DFT results

formula; method; unit cell volume (Z = 1) [Å³]
L10 InMg; DFT-r2SCAN; 45.40